r²SCAN predicts that vanadium arsenide (V5As3) in I4/mcm has an E_hull of 99 meV per atom, a cohesion energy of 4.50 eV atom⁻¹, a density of states at the Fermi energy of 0.65 per eV per atom, an unrenormalized Sommerfeld coefficient γ0 of 12.32 mJ/(mol K²) and a density ρ of 7.17 g cm⁻³.

r²SCAN predicts that Cu7Ag intermetallic in Cmmm has an E_hull of 60 meV per atom, a cohesion energy of 3.71 eV atom⁻¹, a density of states at the Fermi energy of 0.27 per eV per atom, an unrenormalized Sommerfeld coefficient γ0 of 5.20 mJ/(mol K²) and a density ρ of 9.39 g cm⁻³.